According to PBEsol+D3(BJ), tetragonal ordered Cd0.5Hg0.5S (I-42d, no. 122) has a cell volume V (16 atoms) of 390.2 Å³.
At the DFT-LDA level, orthorhombic TiTaSi2 (Pmmm, no. 47) shows a unit cell volume (Z = 1) of 58.30 Å³ and a volume per atom of 14.58 Å³.